Simulation summary

orthorhombic Sr2Si [Pnma], (101) surface, ending in SrSi over Sr, from the bulk band edges
functional: DFT-r2SCAN
surface EA: 2.3 eV

LaMo2SbO9 [#15], (010) slab, terminated by 2 Sb over 2 O, 2 O and 6 O, from the bulk band edges
functional: DFT-r2SCAN
surface EA: 3.0 eV

ScCrS3 [#148], (0001) slab, terminated by Sc over 3 S, from the bulk band edges
functional: DFT-r2SCAN
surface EA: 6.2 eV

KC6O3NH2Cl2 [#2], (010) slab, terminated by O over H, from the bulk band edges
functional: r²SCAN+rVV10
surface EA: 4.0 eV